First-principles data

When IrMn3 [#221] is calculated with DFT-PBEsol, the unit cell volume is 45.50 Å³, the number of atoms in the cell is 4 and the volume per atom is 11.38 Å³.

When AsIn4NSb2 [#6] is calculated with DFT-HSE06, the unit cell volume (8 atoms) is 218.6 Å³ and the volume per atom is 27.32 Å³.